First-principles data

1. Na6Ca3P4S16 (space group R3m): r²SCAN energy above hull 0.0 meV/atom, cohesive energy 3.73 eV/atom, density 2.33 g/cm³